Calculated properties

According to PBEsol+SOC, A15 Ti3Hg (Pm-3n) has a calculated bandgap energy of 0.00 eV.